Simulation summary

NH4MnF3 (Pnma, no. 62)
functional: r²SCAN+U
a-axis hole effective mass: 5.6 m0
c-axis hole mass mh,c: 6.2 m0

SrGeOSe2 (P212121, no. 19)
functional: DFT-r2SCAN
conduction-band effective mass along b: 0.38 m0
electron m* (∥ c): 0.38 m0
a-axis electron effective mass: 0.47 m0

MgB7(010) with a Ge(100) overlayer
functional: r²SCAN+rVV10 with HSE06 band edges
valence-band edge of the film above that of the substrate: 0.98 eV
conduction-band edge of the film above that of the substrate: -0.50 eV

Ti3VC4 (Cmmm)
functional: DFT-r2SCAN
resistivity temperature coefficient α at room temperature: 0.47 % per K
electrical resistivity at 77 K: 1.8 micro-ohm cm
8 nm wire resistivity at room temperature along the best of three axes: 28 micro-ohm cm
current-weighted MFP at room temperature: 5.5 nm
τ_Drude (300 K): 9.2 fs
κe (Wiedemann–Franz, 300 K): 30 W/(m·K)